## tetragonal UBa2S6 (P42/nmc), V_Ba (q = 0), under barium-rich conditions
r2SCAN+rVV10 results
formation enthalpy: 5.50 eV

## tetragonal InCu2La2 (P4/mbm)
DFT-r2SCAN results
logarithmic average phonon frequency ω_log in r2SCAN: 8.0 meV
λ_L (clean limit): 77 nm
intrinsic coherence length ξ_0 from r²SCAN: 139 nm
Fermi-surface variation of the superconducting energy gap Δ calculated with r2SCAN: 23 %
r2SCAN product λ⟨ω²⟩ of EPC constant and mean square phonon frequency: 69 meV²

## Nb5GaGe2 (I4/mcm)
DFT-r2SCAN results
absorption cross section per particle volume (C_abs/V) for a small sphere immersed in water, 400 to 700 nm: 12 μm²/μm³
absorption cross section per particle volume (C_abs/V) for a small sphere immersed in water, 700 to 1350 nm: 4.4 μm²/μm³

## monoclinic AlV2Ti2 (C2/m)
DFT-r2SCAN results
magnitude of the V quadrupole coupling constant: 3.15 MHz
highest-frequency V NQR line: 0.674 MHz
EFG V_zz (Al): 2.09 ×10²¹ V/m²
(V_xx − V_yy)/V_zz at the Al site: 0.19
magnitude of the Al quadrupole coupling constant: 7.40 MHz
highest-frequency Al NQR line: 2.20 MHz

## MnWO4 (Cmcm), neutral H interstitial, 36-atom cell, from the pure elements
DFT-PBEsol results
remark: not the ground state
formation enthalpy: 1.15 eV

## monoclinic NbLuO4 (P2/c), Pm_Lu, at the chemical potential limit most favorable to the defect
r2SCAN with HSE06 band edges results
formation energy with the Fermi level at midgap: 0.22 eV

## orthorhombic PuPdKS3 (Cmcm)
DFT-r2SCAN results
electron effective mass m*: 6.80 m_0

## RbBiZnO3 (P21/m)
DFT-HSE06 results
computed min. direct gap: 3.52 eV
computed E_g^SOC: 3.14 eV
computed min. direct gap (incl. SOC): 3.28 eV

## monoclinic Bi3La8As3 (C2)
r2SCAN+rVV10 results
computed E_g^SOC: 0.00 eV

## Te-I
r2SCAN+rVV10 and r2SCAN results
averaged LO-phonon energy E_LO: 13 meV

## InTe-I
r2SCAN+rVV10 results
enthalpy of formation: -0.37 eV atom⁻¹
measured: formation enthalpy -17.2 kcal/mol (298 K)

## monoclinic C4H12F6N2Si (C2/c)
r2SCAN+rVV10 results
energy above the hull (EAH): 91 meV per atom
cohesive energy of the solid: 4.30 eV atom⁻¹
D_calc: 1.84 g/cm3